orthorhombic Ca1 Pt1 Sb1(100) slab [Pnma, No. 62], Ca-terminated, with PtSb beneath / r2SCAN / directionally averaged tensile surface stress: 1.1 N/m